Within HSE06 hybrid DFT, the (0 1 0) surface of monoclinic HgCN2 (P2_1/c) (CN2 termination above Hg, from the bulk band edges) is found to have a surface electron affinity (EA) of 4.06 eV.

tetragonal ZrMn4Si2 (P4_2/mnm) was studied in r2SCAN meta-GGA, where its E_form equals -0.45 eV atom⁻¹.

Within DFT (PBEsol), orthorhombic ordered Hf0.5Zr0.5Ge (Pmc2_1) (2/2 superlattice) is found to have a calculated energy gap of 0.00 eV.

Within HSE06 hybrid DFT, a germanium-on-phosphorus antisite (Ge_P) in monoclinic Sr2AlGeP (P2_1/m) is found to have a (-1/0) charge transition level above the VBM of 0.52 eV and a (-1/0) charge transition level below the CBM of 0.17 eV.

Within r2SCAN meta-GGA, monoclinic BaCa2Pd2 (C2/m) is found to have an occupation n_5p per Ba atom of 6.0, a DOS-weighted average of E − E_F over occupied Ba 5p states of -13.93 eV, an occupation n_4d per Pd atom of 9.7 and a DOS-weighted average of E − E_F over occupied Pd 4d states of -2.70 eV.

orthorhombic AgCu2F5 (Cmcm) was studied in r²SCAN and HSE06, where its wavenumber of the most intense infrared band equals 514 cm^-1, its highest infrared intensity among the vibrational modes equals 471 km/mol, its sum of IR intensities equals 1630 km/mol and its highest LO frequency of the IR-active modes equals 599 cm^-1.

Within r²SCAN+U, triclinic Mn2SnV3(PO4)6 (P1) is found to have an elastic constant C44 of 62.7 GPa, an elastic constant C55 of 56.6 GPa, an elastic constant C66 of 60.2 GPa, an elastic constant C14 of 0.6 GPa, an elastic constant C15 of -1.2 GPa and an elastic constant C16 of 1.9 GPa.

Within r²SCAN+rVV10, Se(10-10) (P3_121) covered by In(101) (I4/mmm) (remark: this method failed a lab check: work of separation) is found to have a work of separation per unit area of 0.867 J/m².

Within HSE06 hybrid DFT, trigonal Ca2MnBr6 (P-31m) is found to have a maximum absolute site-projected moment within Mn spheres of 4.58 μ_B.

tetragonal Y5Ge2B8 (P4/mbm) was studied in r2SCAN meta-GGA, where its interband imaginary permittivity ε″ at 0.5 eV equals 36, its interband imaginary permittivity ε″ at 0.75 eV equals 28, its interband imaginary permittivity ε″ at 1 eV equals 21, its interband imaginary permittivity ε″ at 1.25 eV equals 18, its interband imaginary permittivity ε″ at 1.5 eV equals 17 and its interband imaginary permittivity ε″ at 2 eV equals 14.

monoclinic AlSeBr7 (Pc) was studied in r²SCAN+rVV10, where its B_0 equals 12 GPa.

Within DFT (PBEsol), hexagonal Pa2CdC (P6_3/mmc) is found to have an E_form of -0.19 eV atom⁻¹.

A gallium-for-germanium substitution (Ga_Ge) in rhombohedral BaGeF6 (R-3m) was studied in r²SCAN with HSE06 band edges (remark: further charges may be stable), where its unpaired electron number in the q = 0 state equals 1 and its unpaired electron number in the q = -1 state equals 0.00.

Within r2SCAN meta-GGA, tetragonal YNb2Si2 (I4/mmm) is found to have a shear modulus G of 50.8 GPa, a Young's modulus of elasticity of 136 GPa, a Poisson's ratio of 0.34, a volumetric mass density of 5.83 g/cm³, a bulk modulus B of 137 GPa and a universal anisotropy index A^U of 11.

YAgAs2 (Pnma) was studied in r2SCAN meta-GGA, where its Y 4d contribution to N(E_F) in states per eV per Y atom equals 0.085, its Ag 4d contribution to N(E_F) in states per eV per Ag atom equals 0.032, its As 4s contribution to N(E_F) in states per eV per As atom equals 0.012 and its As 4p contribution to N(E_F) in states per eV per As atom equals 0.16.

Within r2SCAN meta-GGA, C4H8Cl3MnN (Cmc21) is found to have a mean Mn spin moment together with the spin it induces in its surroundings of 4.97 μ_B.

Within r2SCAN meta-GGA, monoclinic Sr3Cu2P4 (C2/m) is found to have an elastic constant C44 of 24.0 GPa, an elastic constant C55 of 42.3 GPa, an elastic constant C66 of 22.3 GPa, an elastic constant C15 of 0.8 GPa, an elastic constant C25 of -12.1 GPa and an elastic constant C35 of -5.5 GPa.

The (1 0 -1) surface of monoclinic ScNbO4 (P2_1) was studied in r2SCAN meta-GGA, where its surface ionization potential (IP) equals 7.85 eV.

Within r2SCAN meta-GGA, Sr2Cu3O5 (Cmmm) is found to have a longest Sr bond length in the first coordination shell of 2.626 Å.

orthorhombic Ti4ZnBi (Cmmm) was studied in r2SCAN meta-GGA, where its absolute value of the spin moment μ_S at the Ti site (SOC included) equals 0.64 μ_B.

Within vdW-DF-C09, cubic RuAl2 (Fm-3m) (remark: without LO-TO splitting) is found to have a highest optical phonon frequency at Γ of 329 cm^-1.

Within r²SCAN with HSE06 band edges, a cobalt-for-tantalum substitution (Co_Ta) in M-YTaO4 is found to have an unpaired electron number in the q = +3 state of 5, an unpaired electron number in the q = +1 state of 3, an unpaired electron number in the q = 0 state of 4, an unpaired electron number in the q = -1 state of 5, an unpaired electron number in the q = -2 state of 4 and an unpaired electron number in the q = -3 state of 3.

Within r²SCAN+U, KIn2PuCl6 (C2) is found to have a magnetic moment per atom of 0.50 μB/atom.

monoclinic Sc2GaAlN4 (P2/m) (-1% uniaxial deformation along [100]) was studied in DFT (PBEsol), where its elastic strain energy equals 1.162 meV atom⁻¹ and its stress along the uniaxial loading direction (positive for tension) equals -3.518 GPa.

tetragonal CoRuZnGa (I-4m2) was studied in r2SCAN meta-GGA, where its V/N equals 13.0 Å³ per atom.

Within r²SCAN + SOC, tetragonal Ba2Sr2Bi2S (I4/mmm) (remark: The undoped crystal's own electrons and holes change the coefficient by 10 μV/K or more up to 10¹⁸ per cm³ at 600 K and up to 10¹⁹ at 900 K, and the second set's often at heavier doping and lower temperature too. Those values hang on the gap, and on giving electrons and holes the same relaxation time. r2SCAN usually makes a gap too narrow) is found to have a conductivity-to-relaxation-time ratio (undoped, a direction, 300 K) of 0.00015 ×10¹⁸ per Ω m s, a conductivity-to-relaxation-time ratio (undoped, a direction, 600 K) of 0.046 ×10¹⁸ per Ω m s, a conductivity-to-relaxation-time ratio (undoped, a direction, 900 K) of 0.38 ×10¹⁸ per Ω m s, an intrinsic electrical conductivity in the c direction divided by the relaxation time at 300 K of 7.6e-05 ×10¹⁸ per Ω m s, an intrinsic electrical conductivity in the c direction divided by the relaxation time at 600 K of 0.017 ×10¹⁸ per Ω m s and an intrinsic electrical conductivity in the c direction divided by the relaxation time at 900 K of 0.12 ×10¹⁸ per Ω m s.

tetragonal MnNi3Al4 (P4/mmm) was studied in r2SCAN meta-GGA, where its B_0 equals 138 GPa.

The (0 1 0) surface of orthorhombic CaTi2N3 (Immm) (film 6.2 angstroms in thickness) was studied in r2SCAN meta-GGA, where its surface energy per unit area equals 1.33 J/m².

Valence-band holes in reedmergnerite (NaSi3BO8) was studied in r²SCAN + SOC (remark: The holes are so heavy that they may hop rather than move in bands, which the calculation assumes), where its absolute Seebeck coefficient S(T = 600 K) at doping level N = 1e+18 cm⁻³ equals 801 μV/K, its absolute Seebeck coefficient S(T = 600 K) at doping level N = 1e+19 cm⁻³ equals 603 μV/K, its absolute Seebeck coefficient S(T = 600 K) at doping level N = 1e+20 cm⁻³ equals 405 μV/K and its absolute Seebeck coefficient S(T = 600 K) at doping level N = 1e+21 cm⁻³ equals 208 μV/K.

trigonal PSeCl (P3m1) was studied in r²SCAN+D3(BJ), where its wavenumber of the lowest-lying optical phonon at the Brillouin zone centre (negative if imaginary) equals 89.98 cm^-1.

Within r2SCAN meta-GGA, the (0 0 1) surface of monoclinic YMoN3 (C2/c) (film 8.6 angstroms in thickness) is found to have a surface ionization potential (IP) of 5.83 eV.

Within r2SCAN meta-GGA, CeAu2In4 (Pnma) is found to have a distance between the nearest gold and indium atoms of 2.80 Å and a distance between the nearest cerium and indium atoms of 3.30 Å.